Simulation summary

Sr4CaO(O2)4 (I4/mmm)
functional: PBEsol, on the structure from HSE06
electronic part of the relative permittivity from the PBEsol functional: 3.47

LuTaO4 (I41/a), start: r²SCAN
functional: GW (G₀W₀@r²SCAN)
theoretical band-gap energy: 6.58 eV

B2AlSb3 (I-4m2)
functional: PBEsol
theoretical Eg^dir: 0.179 eV

CsCaHF2 (P4/mmm)
functional: r²SCAN+rVV10
net spin moment: 0.00 μB per atom

CdZn (Fd-3m)
functional: PBEsol
min. optical phonon freq. at Γ (imag. as negative): 77.82 cm⁻¹

IBrCl (P2_1/c)
functional: r²SCAN+rVV10
main component Vzz of the iodine EFG tensor: 184.68 10²¹ V/m²
iodine quadrupole asymmetry parameter: 0.08
highest pure quadrupole resonance frequency of iodine-127: 920.6 MHz

Ta2RuB2 (P4/mbm)
functional: r2SCAN
formation energy: -0.73 eV per atom

Mg3Au2Sn3 (Imm2)
functional: r²SCAN, from the optical spectrum
plasma frequency ωp of the free electrons: 5.48 eV

GaBr (P-3m1)
functional: PBEsol
logarithmic average phonon frequency ω_log: 3.5 meV
clean-limit London penetration depth: 72 nm
clean-limit coherence length: 429 nm
superconducting gap variation over the Fermi surface: 25 %
λ⟨ω²⟩: 72 meV²

Al2BAs3 (I-4m2), under biaxial strain of -0.5% in the (110) plane
functional: PBEsol
strain perpendicular to the (110) plane: 0.487 %

Li4MnO3 (Cm)
functional: r2SCAN
maximum on-site magnetic moment: 3.76 μB
Js: 0.00 T
E(lowest non-FM order) − E(FM): -98 meV per magnetic atom

LiPtSb (F-43m)
functional: r2SCAN
net spin moment: 0.00 μB per atom

A15 V3Ge
functional: PBEsol
min. optical phonon freq. at Γ (imag. as negative): 129.6 cm⁻¹

Zr2ZnN (Cmcm)
functional: PBEsol
clean-limit coherence length: 63 nm
λ⟨ω²⟩: 464 meV²
superconducting gap variation over the Fermi surface: 54 %
clean-limit London penetration depth: 84 nm
logarithmic average phonon frequency ω_log: 16.6 meV

ordered Mg0.5Zn0.5O (I4_1/amd)
functional: PBEsol
CBM effective mass: 0.27 m_0

HfAl4C4 (P-3m1)
functional: r2SCAN
modulus of rigidity: 135.5 GPa
E: 328 GPa

WO2I2 (I4/mmm)
functional: PBE
theoretical density: 5.78 g cm⁻³
decomposition energy ΔEd (compound minus competing phases): -40 meV atom⁻¹
cohesive energy: 4.71 eV per atom
DOS(EF): 0.21 per eV per atom
experiment: WO2I2 (phase not stated): density = 6.39 g/cm³

CuBr-IV
functional: r²SCAN+rVV10
formation energy: -0.30 eV per atom
experiment: CuBr (F-43m): formation enthalpy = -104.6 kJ/mol, or -0.5421 eV/atom (298 K)

ZrTiPd2Si4 (Pm), +2% biaxial strain in the (100) plane
functional: PET-OMAD-S (machine-learned potential)
energy difference ΔE with respect to the unstrained lattice: 4.762 meV atom⁻¹
average in-plane stress (σxx + σyy)/2 (tensile > 0): 2.182 GPa

ScInAlN3 (P3m1), +1% uniaxial strain along [0001]
functional: HSE03
theoretical Eg^dir: 3.241 eV

CaAl2Si2 (P-3m1), no spin
functional: r2SCAN
theoretical band-gap energy: 0.00 eV
experiment: CaAl2Si2 (CaAl2Si2 type, P-3m1): band gap = 0 eV (a metal, no gap)

WOsB4 (Pmma)
functional: r2SCAN
cell volume per atom: 9.2 Å³ per atom

AuCu2In (P3m1), at the lattice parameters of AuAg2In
functional: rVV10
remark: doubtful
mean Fermi velocity ⟨vF⟩: 9.036 10⁵ m/s

Rb2HfO2F2 (I4/mmm)
functional: HSE06
formation energy: -3.06 eV per atom

Pd2RhTe2 (Cmcm), without spin polarization
functional: r2SCAN
theoretical density: 9.82 g cm⁻³
cohesive energy: 3.92 eV per atom
DOS(EF): 0.614 per eV per atom

K3Cl2I (P-6m2), 4 GPa
functional: WC
hole conductivity effective mass (directional harmonic mean): 0.772 m_0

rocksalt ScAs (Fm-3m)
functional: HSE06
formation energy: -1.56 eV per atom
experiment: formation enthalpy = -272.7 kJ/mol (NaCl type, 298 K)

ordered In0.5Ga0.5O (R3m), 2D form, 4-layer
functional: LDA
cleaving energy: 0.36 J/m²

Bi2SnS5 (Pbam)
functional: r2SCAN
O2 uptake by weight in the first reaction step: 4.6 %

Na3AlF6 (R-3), without spin polarization
functional: r²SCAN+rVV10
formation energy: -3.42 eV per atom
experiment: Na3AlF6 (cryolite, monoclinic, P21/c): formation enthalpy = -3297 kJ/mol, or -3.417 eV/atom (298 K)

SbF3 (Ama2)
functional: r²SCAN+rVV10
formation energy: -2.51 eV per atom
experiment: formation enthalpy = -2.355 eV/atom (298 K)

AcAg3(PO4)3 (Fm-3c)
functional: r2SCAN
theoretical density: 4.98 g cm⁻³
decomposition energy ΔEd (compound minus competing phases): 61 meV atom⁻¹
cohesive energy: 4.91 eV per atom